Simulation summary

Compound	Symmetry	Method	Magnetic moment [μB per atom]
Cu2HgSn2O4	Pm, #6	r2SCAN+rVV10	0.00